Calculated properties

crystal & space group & case & functional & remark & result \\
\hline
DyAuGe & P63mc & (10-12) surface & learned potential, on a structure that it relaxed and DFT didn't & - & adsorption energy of CO by a learned potential, on a structure that it relaxed and DFT didn't -0.86 eV \\
NbBr4 & C2/m & at 600 K & r2SCAN+rVV10 & - & frequency below which heat is carried (50%) 35 cm-1; frequency below which heat is carried (90%) 134 cm-1 \\
C8H6AgN3 & P21/c & - & r2SCAN+SOC & - & valence spin splitting 0.00 meV; valence spin splitting coefficient α 0.00 eV Å; conduction spin splitting 0.00 meV; conduction spin splitting coefficient α 0.00 eV Å \\
InSb/Zn0.1875Mg0.8125Te on InSb(110) & - & - & HSE06+SOC & - & hole barrier from the first layer into the second 1.284 eV; calculated first layer's gap 0.077 eV; calculated second layer's gap 2.496 eV \\
orthorhombic Ti₂NiO₅ & No. 63 & temperature: 300, grain: 4 & Boltzmann equation in r2SCAN+U & without scattering by spins & mean lattice thermal conductivity at 300 K by the Boltzmann equation in r2SCAN+U 8.89 W/(m K); lattice thermal conductivity in its worst direction at 300 K by the Boltzmann equation in r2SCAN+U 8.67 W/(m K); ratio of the best direction's lattice thermal conductivity to the worst's at 300 K by the Boltzmann equation in r2SCAN+U 1.07; mean lattice thermal conductivity in grains of 4 nm at 300 K by the Boltzmann equation in r2SCAN+U 2.26 W/(m K) \\
orthorhombic NiCoFe₁₄ & No. 65 & - & r2SCAN meta-GGA & - & magnetisation 2.51 T; spin polarisation at Fermi level -51 % \\
monoclinic Te₈S & No. 5 & temperature: 300, bands: hse06, carriers: electrons, doping: 19 & r2SCAN's bands fitted to HSE06's (with spin-orbit coupling) & - & band gap of the bands used, in HSE06 with spin-orbit coupling 0.67 eV \\
cubic PtAsP & No. 198 & - & r2SCAN meta-GGA & signs depend on the cell's orientation & ions' part of the Pockels coefficient (r41) 0.01 pm/V \\
tetragonal RhFeSrSi₂ & No. 119 & - & r2SCAN+SOC & - & magnetic anisotropy constant 0.26 MJ/m³; magnetic anisotropy energy 0.14 meV per magnetic atom \\
tetragonal MnKFr₂F₆ & No. 139 & - & r2SCAN+U shifted to the HSE06 gap & - & refractive index at long wavelengths 1.55; electronic permittivity 2.40; refractive index at 589 nm 1.56; birefringence at long wavelengths 0.039; birefringence at 589 nm 0.043; Abbe number 72 \\
orthorhombic Zn₅RuY₆ & No. 65 & - & r2SCAN meta-GGA & - & elastic constant (C44) 47.3 GPa; elastic constant (C55) 45.1 GPa; elastic constant (C66) 27.0 GPa \\
rhombohedral GaPt₃B & No. 155 & - & r2SCAN meta-GGA & - & states at the Fermi level per eV per atom of its element (Pt 5d) 0.18; states at the Fermi level per eV per atom of its element (Ga 4s) 0.036; states at the Fermi level per eV per atom of its element (Ga 4p) 0.21; states at the Fermi level per eV per atom of its element (B 2p) 0.22 \\
Cs2UTeI5 & I4mm & - & r2SCAN+U & - & energy above hull 126 meV/atom; density 4.94 g/cm³ \\
monoclinic Al₂PuCmO₆ & No. 8 & - & r2SCAN+U & - & formation energy -3.54 eV per atom \\
τ7-Al₃Fe₂Si₃ & - & - & r2SCAN meta-GGA & - & absorption of a small sphere in water (400 to 700 nm) 6.6 μm²/μm³; absorption of a small sphere in water (700 to 1350 nm) 3.1 μm²/μm³ \\
orthorhombic Np₂RhCsS₄ & No. 63 & - & r2SCAN meta-GGA & - & states at Fermi level with spin-orbit coupling 0.40 per eV per atom \\
Mg₀.₄₅Fe₀.₃₆Zr₀.₁₉ glass & - & - & r2SCAN meta-GGA & a learned potential made the glass; the alloy has partly unmixed; this method failed its lab check & vibrational thermal conductivity at 300 K 0.58 W/(m K) \\
tetragonal MnScAsO & No. 129 & V_Mn⁰ center, 32-atom supercell & HISS & doubtful & net spin moment of the cell 32.99 μB \\
hexagonal PtIrCo₆ & No. 187 & - & r2SCAN meta-GGA & - & colour CIELAB (L*) 86; colour CIELAB (a*) -1; colour CIELAB (b*) -1; colour CIELAB (C*) 1 \\
anatase TiO2 & I41/amd & +1.5% shear strain between [001] and [100] & DFT (PBEsol) & - & energy relative to the unstrained cell 0.353 meV/atom; shear stress 0.703 GPa \\
tetragonal Pb₂RbF₅ & No. 140 & (101) slab & r2SCAN+rVV10 & - & surface energy 0.25 J/m² \\
CsPdAs & P21/c & - & r2SCAN meta-GGA & - & magnetic moment 0.00 μB per atom \\
HfGeO4 & P-4m2 & - & r2SCAN meta-GGA & - & formation energy -2.61 eV per atom \\
triclinic NbPF₁₀ & No. 2 & - & HSE06 hybrid DFT & - & calculated least direct gap 6.77 eV; calculated band gap with spin-orbit coupling 6.77 eV \\